DFT results

[r2SCAN] tetragonal FeTi10Sb5 (I422, #97): DOS at EF with SOC = 0.74 per eV per atom
[r2SCAN] orthorhombic Cu3IrY4 (Pmm2, #25): DOS at EF with SOC = 0.65 per eV per atom, cohesive energy with SOC = 4.72 eV atom⁻¹